Simulation summary

FrBiCdCl6 (P312) / r²SCAN shifted to the HSE06 gap with spin–orbit coupling / lowest photon energy with direct absorption coefficient α_dir ≥ 1 μm⁻¹ 3.90 eV / calculated absorption onset relative to the band gap 0.05 eV / lowest photon energy with direct absorption coefficient α_dir ≥ 10 μm⁻¹ 3.90 eV / direct-transition absorption coefficient α(589 nm) 0.00 per μm / ideal solar cell efficiency for a 0.5 μm thick absorber with direct absorption only 0.1 %
CsNa2Cl3·2H2O (#15) / r²SCAN shifted to the HSE06 gap / lowest photon energy with direct absorption coefficient α_dir ≥ 1 μm⁻¹ 6.50 eV / calculated absorption onset relative to the band gap 0.20 eV / lowest photon energy with direct absorption coefficient α_dir ≥ 10 μm⁻¹ 7.34 eV / direct-transition absorption coefficient α(589 nm) 0.00 per μm / ideal solar cell efficiency for a 0.5 μm thick absorber with direct absorption only 0.0 %